DFT results

Task: estimate the HSE result for trigonal SrFeIrO$_6$ (P312) (remark: the magnetic order is undecided).
Answer: net magnetization 0.0 μB per atom

Q: What does r²SCAN give for monoclinic sodium carbodiimide (C2/m)?
A: The net magnetization is 0.0 μB per atom.